Rh2Pt2Zn [C2/m, No. 12] | DFT-r2SCAN | optical absorption per unit volume of a small spherical particle in water between 400 and 700 nm 9.5 μm²/μm³ | optical absorption per unit volume of a small spherical particle in water between 700 and 1350 nm 2.1 μm²/μm³
MgNi2Zn2 [P4/mbm, No. 127] | DFT-r2SCAN | optical absorption per unit volume of a small spherical particle in water between 400 and 700 nm 19 μm²/μm³ | optical absorption per unit volume of a small spherical particle in water between 700 and 1350 nm 5.3 μm²/μm³
RhIr8 [I4/mmm, No. 139] | DFT-r2SCAN | optical absorption per unit volume of a small spherical particle in water between 400 and 700 nm 6.8 μm²/μm³ | optical absorption per unit volume of a small spherical particle in water between 700 and 1350 nm 1.9 μm²/μm³
LaCoRh2B [P4/mmm] | DFT-r2SCAN | optical absorption per unit volume of a small spherical particle in water between 400 and 700 nm 13 μm²/μm³ | optical absorption per unit volume of a small spherical particle in water between 700 and 1350 nm 3.3 μm²/μm³